orthorhombic ordered Ta1.5Nb0.5Ru (space group Cmmm) was studied in r2SCAN (remark: metallic, and in good metals electrons carry most of the heat), where its bulk over shear modulus equals 2.25, its longitudinal sound speed equals 5.24 km/s, its transverse sound speed equals 2.77 km/s, its mean sound speed equals 3.09 km/s, its Debye temperature equals 363 K and its minimum lattice thermal conductivity equals 0.93 W/(m K). Within r2SCAN, BaPd2Sn (space group Pmmn) (remark: metallic, and in good metals electrons carry most of the heat) is found to have a bulk over shear modulus of 2.98, a longitudinal sound speed of 3.20 km/s, a transverse sound speed of 1.54 km/s, a mean sound speed of 1.73 km/s, a Debye temperature of 174 K and a minimum lattice thermal conductivity of 0.40 W/(m K). tetragonal Sr2Ag4Ga3Sn (space group P-4m2) was studied in r2SCAN (remark: metallic, and in good metals electrons carry most of the heat), where its bulk over shear modulus equals 2.70, its longitudinal sound speed equals 3.64 km/s, its transverse sound speed equals 1.81 km/s, its mean sound speed equals 2.04 km/s, its Debye temperature equals 214 K and its minimum lattice thermal conductivity equals 0.50 W/(m K). Within r2SCAN, SrRh(PO4)2 (space group C2/m) is found to have a bulk over shear modulus of 1.81, a longitudinal sound speed of 5.76 km/s, a transverse sound speed of 3.25 km/s, a mean sound speed of 3.61 km/s, a Debye temperature of 461 K and a minimum lattice thermal conductivity of 1.3 W/(m K). Within r²SCAN+rVV10, tetragonal MgHg2CdTe4 (space group I-42m) is found to have a bulk over shear modulus of 3.16, a longitudinal sound speed of 3.06 km/s, a transverse sound speed of 1.44 km/s, a mean sound speed of 1.62 km/s, a Debye temperature of 149 K and a minimum lattice thermal conductivity of 0.31 W/(m K). Within r2SCAN, rhombohedral Li2(BH4)(NH2) (space group R-3) is found to have a bulk over shear modulus of 1.85, a longitudinal sound speed of 5.65 km/s, a transverse sound speed of 3.17 km/s, a mean sound speed of 3.52 km/s, a Debye temperature of 508 K and a minimum lattice thermal conductivity of 1.6 W/(m K). hexagonal MgHf2Al3 (space group P63/mmc) was studied in r2SCAN (remark: metallic, and in good metals electrons carry most of the heat), where its bulk over shear modulus equals 1.38, its longitudinal sound speed equals 5.55 km/s, its transverse sound speed equals 3.37 km/s, its mean sound speed equals 3.72 km/s, its Debye temperature equals 423 K and its minimum lattice thermal conductivity equals 1.0 W/(m K). Within r²SCAN+rVV10, tetragonal La5RhSe4 (space group I4/mmm) (remark: metallic, and in good metals electrons carry most of the heat) is found to have a bulk over shear modulus of 2.10, a longitudinal sound speed of 4.21 km/s, a transverse sound speed of 2.27 km/s, a mean sound speed of 2.54 km/s, a Debye temperature of 249 K and a minimum lattice thermal conductivity of 0.53 W/(m K). Mg16AgAl12 (space group Cm) was studied in r2SCAN (remark: metallic, and in good metals electrons carry most of the heat), where its bulk over shear modulus equals 2.01, its longitudinal sound speed equals 6.15 km/s, its transverse sound speed equals 3.36 km/s, its mean sound speed equals 3.75 km/s, its Debye temperature equals 415 K and its minimum lattice thermal conductivity equals 0.99 W/(m K). tetragonal Ca5Ag4Ga (space group P4/mmm) was studied in r2SCAN (remark: metallic, and in good metals electrons carry most of the heat), where its bulk over shear modulus equals 2.08, its longitudinal sound speed equals 3.78 km/s, its transverse sound speed equals 2.05 km/s, its mean sound speed equals 2.29 km/s, its Debye temperature equals 233 K and its minimum lattice thermal conductivity equals 0.51 W/(m K). hexagonal La3Pt2ZnIn3 (space group P-62m) was studied in r2SCAN (remark: metallic, and in good metals electrons carry most of the heat), where its bulk over shear modulus equals 2.22, its longitudinal sound speed equals 3.76 km/s, its transverse sound speed equals 1.99 km/s, its mean sound speed equals 2.23 km/s, its Debye temperature equals 229 K and its minimum lattice thermal conductivity equals 0.52 W/(m K). tetragonal SrNiBN (space group P4/nmm) was studied in r2SCAN (remark: metallic, and in good metals electrons carry most of the heat), where its bulk over shear modulus equals 1.82, its longitudinal sound speed equals 6.07 km/s, its transverse sound speed equals 3.41 km/s, its mean sound speed equals 3.80 km/s, its Debye temperature equals 479 K and its minimum lattice thermal conductivity equals 1.3 W/(m K). tetragonal ordered Ta2.5Nb0.5Mo2 (space group P4/mmm) was studied in r2SCAN (remark: metallic, and in good metals electrons carry most of the heat), where its bulk over shear modulus equals 3.57, its longitudinal sound speed equals 4.78 km/s, its transverse sound speed equals 2.16 km/s, its mean sound speed equals 2.43 km/s, its Debye temperature equals 282 K and its minimum lattice thermal conductivity equals 0.77 W/(m K). LuNb6Cl18 (space group R-3) was studied in r²SCAN+rVV10, where its bulk over shear modulus equals 1.30, its longitudinal sound speed equals 3.60 km/s, its transverse sound speed equals 2.22 km/s, its mean sound speed equals 2.45 km/s, its Debye temperature equals 251 K and its minimum lattice thermal conductivity equals 0.53 W/(m K). Within r2SCAN, rhombohedral Sc2Pd4ZnIn (space group R-3m) (remark: metallic, and in good metals electrons carry most of the heat) is found to have a bulk over shear modulus of 3.70, a longitudinal sound speed of 4.56 km/s, a transverse sound speed of 2.03 km/s, a mean sound speed of 2.30 km/s, a Debye temperature of 268 K and a minimum lattice thermal conductivity of 0.74 W/(m K). hexagonal KHgSb (space group P63/mmc) was studied in r²SCAN+rVV10, where its bulk over shear modulus equals 1.55, its longitudinal sound speed equals 2.83 km/s, its transverse sound speed equals 1.67 km/s, its mean sound speed equals 1.85 km/s, its Debye temperature equals 171 K and its minimum lattice thermal conductivity equals 0.33 W/(m K).